Calculated properties

Calculations on Cs2U(BO3)2 in R-3m with r2SCAN+U yield a depth of the other spin channel's band edge below the valence band maximum of 1.86 eV and a spin splitting between the conduction band edges of 0.86 eV.